Simulation summary

compound; symmetry; system; method; remark; result
IrRu2; Immm, No. 71; -; PBEsol; -; "density of states within about 0.2 eV of the Fermi level 0.929 states/eV per atom; mean Fermi velocity 5.832 10⁵ m/s; Drude plasma energy (mean over directions) 9.476 eV; resistivity times mean free path, ρλ (mean over directions) 4.188 10⁻¹⁶ Ω m²"
PtCo4; I4/m, No. 87; -; TASK; -; "density of states within about 0.2 eV of the Fermi level 0.953 states/eV per atom; spin polarisation near the Fermi level -76.93 %; largest spin moment on one atom 1.961 μB"
Ca2Pd2Ag; Immm, No. 71; (100) surface plane, 4.5 Å thick film; HSE06; doubtful; density of states within about 0.2 eV of the Fermi level 0.383 states/eV per atom
TiPtNiHg; I-4m2; -; PBEsol; -; "density of states within about 0.2 eV of the Fermi level 0.971 states/eV per atom; mean Fermi velocity 1.505 10⁵ m/s"